First-principles data

YVF7 [P21/c, monoclinic] | r2SCAN+U | bulk modulus B: 54 GPa